With r2SCAN+rVV10, we obtain for CrSiTe3 in R-3 (at 600 K) a median speed of heat-carrying phonons along the lowest-κ direction of 1.0 km/s and a median relaxation time of heat-carrying phonons along the lowest-κ direction of 30 ps.
Calculations on ordered Ti2CS0.5Se0.5 in P-6m2, #187 with HSE06 yield a volume of 12.7 A^3/atom.